First-principles data

r²SCAN+U+rVV10 gives LiVOF3 (space group P-1) (remark: the magnetic order is undecided) a magnetic moment per formula unit of 1.00 μB.
HSEsol gives Mg6Zn7InTe7Se7 (space group P1, No. 1) a magnetic moment of 0.00 μB per formula unit.
GGA-PBEsol gives RbCuAlN2 (space group P-4m2) a total spin moment of 0.36 μB/formula unit.
r²SCAN predicts that nickel monoxide (space group Cmcm, No. 63) has a magnetic moment of 0.00 μB per formula unit.
r²SCAN gives Nb9Rh26Pd9 (space group Cm, No. 8) a total magnetization per formula unit of 0.00 Bohr magnetons.
GGA-PBEsol predicts that OsMnO4 (space group Cmmm, No. 65) has a net magnetic moment of 2.02 μB/formula unit.
PBE+U gives GdLaB12 (space group P4/mmm) a net moment per formula unit of 0.00 μB.
r²SCAN predicts that Lu2TiO5 (space group Cmcm, No. 63) has a net magnetic moment of 0.00 μB/formula unit.